Computed values

According to r²SCAN with hybrid band edges, the a-La0.7Si0.3O1.65/4H-SiC interface (remark: a learned potential made the glass; this method failed a lab check: barrier for electrons) has an electron barrier of 1.494 eV.

At the r²SCAN+rVV10 with HSE06 band edges level, the Fm-3m Ag(111)/P-3m1 AgScSe2(10-10) contact (remark: this method failed a lab check: a barrier's change between two metals on one substrate) shows an electron barrier of 0.645 eV and a hole barrier of 0.705 eV.

According to r²SCAN with HSE06 band edges, HfGa3 on a BP(110) substrate (remark: this method failed its lab check) has an electron barrier of 1.29 eV and a hole barrier of 0.66 eV.

According to r²SCAN with HSE06 band edges, YIr on a CdZnTe2(110) substrate (remark: this method failed its lab check) has an electron barrier of 0.28 eV and a hole barrier of 1.19 eV.

According to r²SCAN with HSE06 band edges, V3Sb on an InP(110) substrate (remark: this method failed its lab check) has an electron barrier of 0.51 eV and a hole barrier of 0.83 eV.

At the r²SCAN+rVV10 with HSE06 band edges level, P6/mmm LaZn5(11-21) on P63/mmc BaAgSb(10-10) (remark: this method failed a lab check: a barrier's change between two metals on one substrate) shows an electron barrier of 0.659 eV and a hole barrier of -0.304 eV.